Calculated properties

## PbMnSc (P6$_{3}$/mmc)
hybrid DFT (HSE06) results
remark: doubtful
unit cell volume: 131.4 Å³
number of formula units Z: 2

## In2PAs (P3m1)
GFN1-xTB (tight binding) results
volume of the unit cell: 109.0 Å³
number of formula units Z: 1

## wurtzite CdTe (P63mc)
PBE+D3 results
volume of the unit cell: 140.3 Å³
number of atoms in the cell: 4
volume per atom: 35.07 Å³

## BiSbSeTe$_{2}$ (C2/m)
PET-OMat-S+D3(BJ) (machine-learned potential) results
unit cell volume (Z = 4): 618.1 Å³

## Zn$_{3}$RhAs$_{3}$ (P2$_{1}$)
r²SCAN+rVV10 results
cell volume (Z = 10): 1306 Å³

## NiW (Pmma)
DFT (PBEsol) results
unit cell volume: 51.65 Å³
number of atoms in the cell: 4

## CuSiSbS (R3m)
PET-OMAD-S (machine-learned potential) results
cell volume V (hexagonal axes): 255.1 Å³
number of atoms in the cell: 12

## SnFe$_{4}$Zr$_{2}$C (P4/mmm)
PET-OMat-S (machine-learned potential) results
volume of the conventional unit cell (Z = 1): 107.0 Å³
volume per atom: 13.38 Å³

## Zn$_{2}$SSe (P$\bar{4}$m2)
HSE12 results
unit cell volume: 171.4 Å³
number of formula units Z: 2

## double perovskite MoTiSr$_{2}$O$_{6}$ (Fm$\bar{3}$m)
HISS results
unit cell volume (40 atoms): 477.7 Å³

## BiPtSr$_{2}$ (I4/mmm)
r²SCAN+rVV10 results
cell volume V (Z = 4): 467.2 Å³
volume per atom: 29.20 Å³

## GaIn$_{2}$BSbP$_{3}$ (Pmm2)
DFT (PBEsol) results
unit cell volume (Z = 1): 175.6 Å³

## InNiSr (Pnma)
MACE-MPA-0 (machine-learned potential) results
cell volume (Z = 4): 286.8 Å³
volume per atom: 23.90 Å³

## Sn$_{2}$ZnCuCa (I$\bar{4}$m2)
DFT (r2SCAN) results
volume of the conventional unit cell: 222.4 Å³
number of formula units Z: 2

## Cs$_{2}$PtSe$_{2}$O$_{6}$ (C2/m)
DFT (r2SCAN) results
unit-cell volume (Z = 2): 477.6 Å³

## Mo$_{3}$VS$_{7}$Se (Cm)
HSE06+D3(BJ) results
cell volume V (24 atoms): 399.6 Å³
volume per atom: 16.65 Å³

## Al$_{4}$Au$_{2}$Ca (Pnma)
DFT (r2SCAN) results
volume of the conventional unit cell (28 atoms): 517.2 Å³

## In$_{3}$MgGeP$_{5}$ (C222$_{1}$)
hybrid DFT (HSE06) results
volume of the conventional unit cell (40 atoms): 967.2 Å³

## AlGa$_{5}$P$_{4}$Sb$_{2}$ (Pmm2)
DFT (r2SCAN) results
unit cell volume (Z = 1): 274.8 Å³

## CdPbSeTe (Cm)
DFT (PBE) results
conventional cell volume: 234.0 Å³
number of formula units Z: 2

## K3Cu2HP4O14 (P-1)
DFT (r2SCAN) results
unit cell volume (Z = 1): 323.0 Å³
volume per atom: 13.46 Å³

## AgScTe$_{2}$ (R3m)
r²SCAN+D3(BJ) results
unit cell volume (hexagonal axes): 344.2 Å³
number of formula units Z: 3

## HfZr2Zn2 (P4/mbm)
DFT (r2SCAN) results
unit cell volume: 195.2 Å³
number of formula units Z: 2

## PdV$_{5}$Nb$_{3}$ (Imm2)
PET-OMat-S (machine-learned potential) results
volume of the conventional unit cell (Z = 2): 276.4 Å³
volume per atom: 15.36 Å³

## AlPN2 (C2/m)
rev-vdW-DF2 results
cell volume: 198.7 Å³
number of formula units Z: 4

## 3R-tungsten disulfide
PET-OMat-S+D3(BJ) (machine-learned potential) results
unit cell volume (hexagonal axes): 158.6 Å³
number of atoms in the cell: 9

## sodium tetraiodoindate (NaInI$_{4}$) (P3m1)
PBE+D3(BJ) results
unit cell volume: 207.9 Å³
number of formula units Z: 1
volume per atom: 34.65 Å³

## GaInPAs (Cm)
DFT (r2SCAN) results
volume of the unit cell: 387.7 Å³
number of formula units Z: 4
volume per atom: 24.23 Å³

## La2RuPt3Si4 (P-4m2)
DFT (r2SCAN) results
unit cell volume: 179.8 Å³
number of formula units Z: 1

## AlGa$_{2}$GdO$_{6}$ (Cm)
MACE-MPA-0 (machine-learned potential) results
unit cell volume (20 atoms): 241.0 Å³

## CoNi3Al4 (Im-3m)
MEAM (force field) results
conventional cell volume: 190.2 Å³
number of atoms in the cell: 16

## AgBaC$_{2}$ (P4/mmm)
DFT (r2SCAN) results
volume of the unit cell (4 atoms): 77.10 Å³
volume per atom: 19.27 Å³